Calculated properties

HSE06 predicts that ReB in I4_1/amd, No. 141 (remark: doubtful: it includes the strain energy of another functional's geometry) has an energy of formation of -0.12 eV per atom.
r2SCAN+rVV10 with HSE06 band edges predicts that Ca on Er's site in Er2MgSe4 in Fd-3m (remark: further charges may be stable) has a unpaired electrons outside 4f shells (charge 0) of 1 and a unpaired electrons outside 4f shells (charge -1) of 0.00.
r2SCAN shifted to the HSE06 gap predicts that Ba3Sr4Sn4 in Immm, No. 71 has a refractive index at 589 nm (along a) of 3.77, a refractive index at 589 nm (along b) of 5.09 and a refractive index at 589 nm (along c) of 4.60.
r2SCAN predicts that kesterite Ag2ZnSiS4 has a density of 4.37 g/cm³, an energy above competing phases of -16 meV/atom and a cohesive energy of 3.57 eV/atom. Experiment gives Ag2ZnSiS4 (monoclinic, Pc) a density of 4.366 g/cm³ (calculated from X-ray cell).
r2SCAN predicts that europium-151 Mössbauer spectra of EuThPd2 in P2_1/m, No. 11 has an isomer shift against EuF3 (Eu) of -5.8 mm/s, a quadrupole coupling (Eu) of 3.61 mm/s, a field gradient Vzz (Eu) of 2.88 ×10²¹ V/m² and a field gradient's asymmetry (Eu) of 0.55.
r2SCAN gives Ca5SeS4 in I4/mmm, No. 139 a density of 2.85 g/cm³, an energy above competing phases of 8 meV/atom and a cohesive energy of 4.90 eV/atom.
r2SCAN+rVV10 gives the t-HfO2(101)/chalcopyrite-type ZnSnSb2(101) interface a work of separation of 0.61 J/m², a shortest distance across of 2.04 Å and an interface dipole of -0.22 eV.
r2SCAN gives Si7C in P-43m, No. 215 (600 K) a lattice thermal conductivity of 37 W/(m K), an isotopically pure lattice thermal conductivity of 37 W/(m K), a lattice thermal conductivity in 100 nm grains of 19 W/(m K), a lattice thermal diffusivity of 17 mm²/s, an isochoric heat capacity of 2.22 MJ/(m³ K) and a heat capacity weighted anharmonic linewidth percent of frequency of 0.98.
r2SCAN+U predicts that AgNi(SO4)2 in P-1, No. 2 has a distance to the next valence band of its spin of 0.00 eV.
PBEsol predicts that Rb2LaBiTe4 in P2/m has a lowest optical phonon at the zone centre (negative if imaginary) of 31.04 cm⁻¹, a mean electronic relative permittivity of 8.180 and a long-wavelength refractive index (mean over directions) of 2.860.
HSE06 gives MoIr in P4/mmm a lowest optical phonon at the zone centre (negative if imaginary) of 139.8 cm⁻¹.
HSE06 gives LaIr2Ga2 in I4/mmm, No. 139 an energy of formation of -0.87 eV per atom.
r2SCAN predicts that Pt2WO5 in C2/m, No. 12 has a net moment of 0.00 μB per atom.
r2SCAN with HSE06 band edges predicts that Mo2B deposited on 4H-SiC(000-1) (remark: this method failed its lab check) has an electron barrier of 1.45 eV and a hole barrier of 1.69 eV.
r2SCAN predicts that NpCoGe2 in Cmcm, No. 63 has a mean Bader charge (Np) of 1.46 e, a mean Bader charge (Co) of -0.48 e and a mean Bader charge (Ge) of -0.49 e.
HSE06 gives In4N2PAs in Cm a theoretical band gap of 0.00 eV.